monoclinic SnHfSi2O8 [P2/m, monoclinic] by r2SCAN => conventional cell volume 119.9 Å³, number of atoms in the cell 12
antiferroelectric orthorhombic lead hafnate by optB88-vdW => unit cell volume 569.2 Å³, number of atoms in the cell 40